[PBE+D3(BJ)] rhombohedral cadmium diiodide in R-3m, #166: conventional cell volume (hexagonal axes, 9 atoms) = 320.2 Å³
[DFT-PBEsol] BeCu in R-3m: conventional cell volume (hexagonal axes) = 56.84 Å³, number of atoms in the cell = 6
[DFT-r2SCAN] monoclinic oxovanadium(V) phosphate in C2/c, #15: conventional cell volume = 307.7 Å³, number of atoms in the cell = 28
[r2SCAN+SOC] PbSi6C in P3m1: conventional cell volume (8 atoms) = 154.8 Å³
[SCAN+rVV10] monoclinic MoPtSe3Te in Cm, #8: conventional cell volume (Z = 2) = 270.0 Å³, volume per atom = 22.50 Å³
[optB88-vdW] tetragonal Ba2ZrTiN4 in I-4, #82: conventional cell volume = 298.7 Å³, number of formula units Z = 2
[DFT-r2SCAN] YPtNbO6 in P-31c: conventional cell volume (Z = 2) = 229.7 Å³
[MACE-MPA-0 (machine-learned potential)] Ca3GeS in Pm-3m: conventional cell volume (5 atoms) = 142.7 Å³, volume per atom = 28.53 Å³
[MACE-MPA-0 (machine-learned potential)] rhombohedral ScBi2FeO6 in R3, #146: conventional cell volume (hexagonal axes) = 410.1 Å³, number of atoms in the cell = 30, volume per atom = 13.67 Å³
[DFT-r2SCAN] TiMnP in P-62m: conventional cell volume (9 atoms) = 115.6 Å³
[r2SCAN+rVV10] AgGaSeS in Cc: conventional cell volume = 363.5 Å³, number of atoms in the cell = 16, volume per atom = 22.72 Å³
[DFT-r2SCAN] trigonal VN2H2 in P-3m1, #164: conventional cell volume = 40.00 Å³, number of formula units Z = 1
[DFT-r2SCAN] CsCl-type LaIn in Pm-3m: conventional cell volume (2 atoms) = 62.00 Å³
[DFT-HSE06] monoclinic Nb2NiBi in P2_1/m, #11: conventional cell volume (8 atoms) = 143.6 Å³
[DFT-PBE] TaAg in Cmmm: conventional cell volume (4 atoms) = 71.41 Å³, volume per atom = 17.85 Å³
[EAM (force field)] CoAu3 in Pm-3m (remark: not the ground state): conventional cell volume = 61.98 Å³, number of formula units Z = 1